Simulation summary

vertical PtSTe/ZrS$_{2}$ heterostructure of monolayers by r²SCAN+rVV10 (remark: unreliable, as it has next to no gap) => binding energy 14.9 meV/Å², spacing 3.54 Å, interface dipole -0.356 eV
Ba$_{2}$CaYSe$_{4}$ (space group P2/m) by r²SCAN+rVV10 => interband ε2 (0.5 eV) 0.18, interband ε2 (0.75 eV) 1.8, interband ε2 (1 eV) 0.62, interband ε2 (1.25 eV) 0.34, interband ε2 (1.5 eV) 0.25, interband ε2 (2 eV) 0.23
YCuS$_{2}$(100)/GaSb(100) junction by r²SCAN+rVV10 => shortest distance across 2.34 Å
LaPuO2I2 (space group P4mm) by r²SCAN+rVV10 => electron mass (in the ab plane) 8.8 m_e
AuZn$_{6}$Ga$_{12}$ (space group R-3) by r²SCAN => interband ε2 (3 eV) 12, interband ε2 (5 eV) 3.1
Pd$_{8}$SbTe$_{2}$ (space group C2/m) by r²SCAN => absorption of a small sphere in water (400 to 700 nm) 19 μm²/μm³, absorption of a small sphere in water (700 to 1350 nm) 5.4 μm²/μm³
ErLuH$_{2}$O$_{2}$ (space group P-4m2) by r²SCAN => shear modulus 86 GPa, Young's modulus 215 GPa
Mg2SiO4 (space group Cmc21) by r²SCAN (remark: signs depend on the cell's orientation) => electrons' part of the Pockels coefficient (r23) 0.04 pm/V, electrons' part of the Pockels coefficient (r13) 0.09 pm/V, electrons' part of the Pockels coefficient (r51) 0.10 pm/V, electrons' part of the Pockels coefficient (r42) 0.04 pm/V, electrons' part of the Pockels coefficient (r33) 0.02 pm/V
SrBe$_{13}$ (space group Fm-3c) by r²SCAN => field gradient Vzz (Sr) 0.00 ×10²¹ V/m²
CaMoO4 (space group C2/m) by HSE06 => electronic permittivity 2.80, lowest optical vibration at Γ 24 cm⁻¹, highest vibration at Γ, with the longitudinal shift 1023 cm⁻¹
YCuAl (space group P-62m), Te as a dilute alloying solute by r²SCAN (remark: it replaces Cu; with a chemical potential of -0.52 eV for the replaced atom) => heat of solution from its element -1.67 eV
TiTaVO$_{6}$ (space group P4$_{2}$nm) by r²SCAN, with HSE06's ε∞ => highest vibration at Γ, with the longitudinal shift 844 cm⁻¹
ZrNbW$_{2}$Ge$_{2}$ (space group P4mm) by r²SCAN+SOC => density of states within about 0.2 eV of the Fermi level 0.619 states/eV per atom
Ag$_{12}$In$_{3}$Sn (space group P4/mmm) by r²SCAN => mean Bader basin volume (Ag) 18.3 Å³, mean Bader basin volume (In) 18.4 Å³, mean Bader basin volume (Sn) 20.6 Å³
chalcopyrite silver indium sulfide by PBEsol (remark: without LO-TO splitting) => top optical phonon 312 cm-1
Na$_{2}$BiSbSe$_{4}$ (121) surface (space group P2$_{1}$/m) by r²SCAN => surface ionization energy 4.86 eV
Bi$_{4}$Cu$_{4}$W$_{7}$O$_{29}$(SO$_{3}$) (space group P1), (10-1) slab by r²SCAN => surface energy 0.44 J/m2
Sr$_{3}$Al$_{2}$Ge$_{2}$ (space group Immm) by r²SCAN => highest mode slope 9.3 cm-1/GPa, highest mode Gruneisen parameter 1.04, least Gruneisen parameter of modes from 50 cm-1 0.5, bulk modulus 44 GPa
H2P2ZrO6, N substituting for O in a sheet, 1 in 18 by r²SCAN (remark: doubtful) => ionization energy 6.34 eV
Pb$_{9}$Bi$_{8}$Te$_{9}$ (010) surface (space group Amm2) by r²SCAN+rVV10 => surface ionization energy 4.06 eV
MgZrNiRh (space group F-43m) by r²SCAN => plasma frequency 5.20 eV, rms Fermi velocity 5.14 ×10⁵ m/s, resistivity times mean free path 9.67 ×10⁻¹⁶ Ω m²
bromellite (beryllium oxide) by the RPA on formation and cohesion (on r²SCAN's orbitals) => formation energy by the RPA -3.07 eV per atom, cohesive energy by the RPA 5.90 eV per atom; vs experimental value: formation enthalpy = -143.1 kcal/mol (298 K), cohesive energy = 1172 kJ/mol (heats of formation)
La$_{6}$WO$_{12}$ (space group R-3) by derived from AMSET without the carriers' screening of phonons (r²SCAN's bands fitted to HSE06's, with spin-orbit coupling), and from the phonons' Boltzmann equation (r²SCAN) => peak figure of merit with electrons at 900 K for the lattice scaled from 300 K 0.0134
LiCu$_{2}$PSe$_{4}$ (space group I-42m) by r²SCAN => energy above hull 8 meV/atom, cohesive energy 3.30 eV/atom, density 4.70 g/cm³